First-principles data

TiZnLa2O6 in P2_1/c by r²SCAN → heat capacity at 50 K and constant volume 37 J/(mol K), heat capacity at 100 K and constant volume 94 J/(mol K), heat capacity at 200 K and constant volume 169 J/(mol K), heat capacity at 298 K and constant volume 204 J/(mol K), heat capacity at 600 K and constant volume 236 J/(mol K), heat capacity at 1000 K and constant volume 244 J/(mol K)
VLi2F6 in P4_2/mnm by r2SCAN+U → heat capacity at 50 K and constant volume 23.4 J/(mol K), heat capacity at 100 K and constant volume 75.6 J/(mol K), heat capacity at 200 K and constant volume 147.6 J/(mol K), heat capacity at 298 K and constant volume 180.9 J/(mol K), heat capacity at 600 K and constant volume 211.5 J/(mol K), heat capacity at 1000 K and constant volume 219.6 J/(mol K)
ErSCl in Pmmn by r2SCAN+rVV10 → heat capacity at 50 K and constant volume 23.1 J/(mol K), heat capacity at 100 K and constant volume 45.6 J/(mol K), heat capacity at 200 K and constant volume 64.2 J/(mol K), heat capacity at 298 K and constant volume 69.6 J/(mol K), heat capacity at 600 K and constant volume 73.5 J/(mol K), heat capacity at 1000 K and constant volume 74.4 J/(mol K)
melilite-type FeBa2Ge2O7 by r2SCAN+U → heat capacity at 50 K and constant volume 62 J/(mol K), heat capacity at 100 K and constant volume 126 J/(mol K), heat capacity at 200 K and constant volume 197 J/(mol K), heat capacity at 298 K and constant volume 235 J/(mol K), heat capacity at 600 K and constant volume 278 J/(mol K), heat capacity at 1000 K and constant volume 292 J/(mol K)
chalcopyrite AgInSe2 in I-42d by r2SCAN+rVV10 → heat capacity at 50 K and constant volume 46.0 J/(mol K), heat capacity at 100 K and constant volume 74.8 J/(mol K), heat capacity at 200 K and constant volume 92.0 J/(mol K), heat capacity at 298 K and constant volume 96.0 J/(mol K), heat capacity at 600 K and constant volume 98.8 J/(mol K), heat capacity at 1000 K and constant volume 99.6 J/(mol K)
AgCsTeS3 in P2_1/c by r2SCAN+rVV10 → heat capacity at 50 K and constant volume 67.2 J/(mol K), heat capacity at 100 K and constant volume 103.8 J/(mol K), heat capacity at 200 K and constant volume 132.0 J/(mol K), heat capacity at 298 K and constant volume 141.0 J/(mol K), heat capacity at 600 K and constant volume 147.6 J/(mol K), heat capacity at 1000 K and constant volume 148.8 J/(mol K)
SrPt2 in Fd-3m by r²SCAN → heat capacity at 50 K and constant volume 35.7 J/(mol K), heat capacity at 100 K and constant volume 60.0 J/(mol K), heat capacity at 200 K and constant volume 70.5 J/(mol K), heat capacity at 298 K and constant volume 72.9 J/(mol K), heat capacity at 600 K and constant volume 74.4 J/(mol K), heat capacity at 1000 K and constant volume 74.7 J/(mol K)
demicheleite-(Br) (BiSBr) by r2SCAN+rVV10 → heat capacity at 50 K and constant volume 34.5 J/(mol K), heat capacity at 100 K and constant volume 53.7 J/(mol K), heat capacity at 200 K and constant volume 67.5 J/(mol K), heat capacity at 298 K and constant volume 71.1 J/(mol K), heat capacity at 600 K and constant volume 73.8 J/(mol K), heat capacity at 1000 K and constant volume 74.4 J/(mol K)
kappa-Mo4Zr9O3 by r²SCAN → heat capacity at 50 K and constant volume 75 J/(mol K), heat capacity at 100 K and constant volume 211 J/(mol K), heat capacity at 200 K and constant volume 325 J/(mol K), heat capacity at 298 K and constant volume 362 J/(mol K), heat capacity at 600 K and constant volume 389 J/(mol K), heat capacity at 1000 K and constant volume 395 J/(mol K)
B2H6 in P2_1/c by r2SCAN+rVV10 → heat capacity at 50 K and constant volume 20.8 J/(mol K), heat capacity at 100 K and constant volume 39.2 J/(mol K), heat capacity at 200 K and constant volume 55.2 J/(mol K), heat capacity at 298 K and constant volume 71.2 J/(mol K), heat capacity at 600 K and constant volume 115.2 J/(mol K), heat capacity at 1000 K and constant volume 151.2 J/(mol K)
NiCu3 in Pm-3m by r²SCAN → heat capacity at 50 K and constant volume 19.2 J/(mol K), heat capacity at 100 K and constant volume 57.6 J/(mol K), heat capacity at 200 K and constant volume 85.6 J/(mol K), heat capacity at 298 K and constant volume 92.8 J/(mol K), heat capacity at 600 K and constant volume 98.0 J/(mol K), heat capacity at 1000 K and constant volume 99.2 J/(mol K)
V3AsTe3 in P6_3/m by r²SCAN → heat capacity at 50 K and constant volume 51.8 J/(mol K), heat capacity at 100 K and constant volume 110.6 J/(mol K), heat capacity at 200 K and constant volume 152.6 J/(mol K), heat capacity at 298 K and constant volume 163.8 J/(mol K), heat capacity at 600 K and constant volume 172.2 J/(mol K), heat capacity at 1000 K and constant volume 173.6 J/(mol K)